Calculated properties

r2SCAN run on Na3Y2MnSe6 (C2/m) finished: energy above the convex hull = 41 meV atom⁻¹, atomization energy per atom = 4.11 eV/atom, DOS at E_F = 0.16 per eV per atom, band-structure Sommerfeld coefficient γ_band = 4.4 mJ/(mol K²), ρ_calc = 4.41 g cm⁻³